| formula | symmetry | system | theory | result |
|---|---|---|---|---|
| Cu2BeSiTe4 | #121 | temp. 600 K | r²SCAN+rVV10 | κL along a 6.8 W/m·K; κL along b 6.8 W/m·K; lattice thermal conductivity along the c axis 5.3 W/m·K |
| Ag2CdP2S6 | #15 | temp. 300 K | r²SCAN+rVV10 | κL along a 1.5 W/m·K |
| Ba2InO3Cl | #129 | temp. 300 K | r2SCAN | κL along a 2.7 W/m·K; κL along b 2.7 W/m·K; lattice thermal conductivity along the c axis 0.93 W/m·K |
| Ag2GeTe3 | Cmc21 | at 300 K | r²SCAN+rVV10 | κL along a 0.52 W/m·K; κL along b 0.48 W/m·K; lattice thermal conductivity along the c axis 0.51 W/m·K |
| Al2(HPO3)3 | P63/m | at 600 K | r2SCAN | κL along a 1.5 W/m·K; κL along b 1.5 W/m·K; lattice thermal conductivity along the c axis 5.5 W/m·K |
| Sr2InF7 | #14 | temp. 300 K | r2SCAN | κL along a 1.7 W/m·K; κL along b 1.6 W/m·K; lattice thermal conductivity along the c axis 1.8 W/m·K |
| MgHg2Te3 | #9 | temp. 300 K | r²SCAN+rVV10 | κL along a 0.42 W/m·K; κL along b 0.40 W/m·K; lattice thermal conductivity along the c axis 0.50 W/m·K |
| AuInO2 | #166 | temp. 300 K | r2SCAN | κL along a 21 W/m·K; κL along b 21 W/m·K; lattice thermal conductivity along the c axis 36 W/m·K |
| Al2CrS4 | #2 | temp. 300 K | r2SCAN | κL 3.0 W/m·K; phonon thermal conductivity of the isotopically pure crystal 3.0 W/m·K; lattice thermal conductivity at a crystallite size of 100 nm 2.5 W/m·K; thermal diffusivity α (lattice only) 1.4 mm²/s; CV 2.04 MJ/(m³ K); Cv-weighted anharmonic phonon linewidth as % of frequency 5.5 |
| Ag2ZnSnS4 | #121 | temp. 300 K | r2SCAN | κL along a 1.6 W/m·K; κL along b 1.6 W/m·K; lattice thermal conductivity along the c axis 0.86 W/m·K |
| ilmenite CdTiO3 | #148 | temp. 600 K | r2SCAN | κL 3.2 W/m·K; phonon thermal conductivity of the isotopically pure crystal 3.3 W/m·K; lattice thermal conductivity at a crystallite size of 100 nm 2.5 W/m·K; thermal diffusivity α (lattice only) 0.99 mm²/s; CV 3.27 MJ/(m³ K); Cv-weighted anharmonic phonon linewidth as % of frequency 6.5 |
| Gd3AlO6 | #36 | temp. 300 K | r2SCAN | κL along a 4.6 W/m·K; κL along b 3.7 W/m·K; lattice thermal conductivity along the c axis 6.0 W/m·K |
| AuSiAs | C2 | at 600 K | r2SCAN | κL along a 8.9 W/m·K; κL along b 13 W/m·K; lattice thermal conductivity along the c axis 14 W/m·K |
| Ba2NbN3 | #15 | temp. 300 K | r2SCAN | κL 1.9 W/m·K; phonon thermal conductivity of the isotopically pure crystal 1.9 W/m·K; lattice thermal conductivity at a crystallite size of 100 nm 1.5 W/m·K; thermal diffusivity α (lattice only) 1.1 mm²/s; CV 1.70 MJ/(m³ K); Cv-weighted anharmonic phonon linewidth as % of frequency 2.9 |
| CaIrO3 | Pnma | at 600 K | r2SCAN | κL 4.0 W/m·K; phonon thermal conductivity of the isotopically pure crystal 4.0 W/m·K; lattice thermal conductivity at a crystallite size of 100 nm 3.3 W/m·K; thermal diffusivity α (lattice only) 1.2 mm²/s; CV 3.40 MJ/(m³ K); Cv-weighted anharmonic phonon linewidth as % of frequency 4.2 |
| σ-Ni2P2O7 | - | temp. 300 K | r²SCAN+U | κL 3.5 W/m·K; phonon thermal conductivity of the isotopically pure crystal 3.6 W/m·K; lattice thermal conductivity at a crystallite size of 100 nm 2.7 W/m·K; thermal diffusivity α (lattice only) 1.4 mm²/s; CV 2.61 MJ/(m³ K); Cv-weighted anharmonic phonon linewidth as % of frequency 3.1 |
| SnB4O7 | Pmn21 | at 600 K | r2SCAN | κL 4.0 W/m·K; phonon thermal conductivity of the isotopically pure crystal 4.1 W/m·K; lattice thermal conductivity at a crystallite size of 100 nm 3.7 W/m·K; thermal diffusivity α (lattice only) 1.0 mm²/s; CV 3.91 MJ/(m³ K); Cv-weighted anharmonic phonon linewidth as % of frequency 2.7 |
| PdP2 | Pa-3 | at 600 K | r2SCAN | κL 21 W/m·K; phonon thermal conductivity of the isotopically pure crystal 21 W/m·K; lattice thermal conductivity at a crystallite size of 100 nm 11 W/m·K; thermal diffusivity α (lattice only) 8.2 mm²/s; CV 2.51 MJ/(m³ K); Cv-weighted anharmonic phonon linewidth as % of frequency 0.67 |
| Ca2ZnSb2 | Ibam | at 300 K | r²SCAN+rVV10 | κL 2.1 W/m·K; phonon thermal conductivity of the isotopically pure crystal 2.1 W/m·K; lattice thermal conductivity at a crystallite size of 100 nm 1.3 W/m·K; thermal diffusivity α (lattice only) 1.4 mm²/s; CV 1.43 MJ/(m³ K); Cv-weighted anharmonic phonon linewidth as % of frequency 2.2 |
| CaZrV2O8 | #119 | temp. 300 K | r2SCAN | κL 5.7 W/m·K; phonon thermal conductivity of the isotopically pure crystal 5.8 W/m·K; lattice thermal conductivity at a crystallite size of 100 nm 4.6 W/m·K; thermal diffusivity α (lattice only) 2.4 mm²/s; CV 2.42 MJ/(m³ K); Cv-weighted anharmonic phonon linewidth as % of frequency 2.6 |
| Sm3SbO3 | #12 | temp. 600 K | r2SCAN | κL along a 1.2 W/m·K; κL along b 2.0 W/m·K; lattice thermal conductivity along the c axis 1.1 W/m·K |
| Zr2TiPd4Sb4 | #121 | temp. 600 K | r2SCAN | κL 4.0 W/m·K; phonon thermal conductivity of the isotopically pure crystal 4.0 W/m·K; lattice thermal conductivity at a crystallite size of 100 nm 2.5 W/m·K; thermal diffusivity α (lattice only) 2.2 mm²/s; CV 1.83 MJ/(m³ K); Cv-weighted anharmonic phonon linewidth as % of frequency 1.2 |
| SnP2O7 | #14 | temp. 600 K | r2SCAN | κL 1.5 W/m·K; phonon thermal conductivity of the isotopically pure crystal 1.5 W/m·K; lattice thermal conductivity at a crystallite size of 100 nm 1.4 W/m·K; thermal diffusivity α (lattice only) 0.59 mm²/s; CV 2.57 MJ/(m³ K); Cv-weighted anharmonic phonon linewidth as % of frequency 6.0 |
| Ba2Cu2ZrS5 | #12 | temp. 300 K | r2SCAN | κL along a 1.7 W/m·K; κL along b 3.0 W/m·K; lattice thermal conductivity along the c axis 1.6 W/m·K |